First-principles data

r2SCAN+rVV10 gives SnSi$_{5}$P$_{6}$ (Cm) a ΔE$_{f}$ of -0.12 eV atom⁻¹.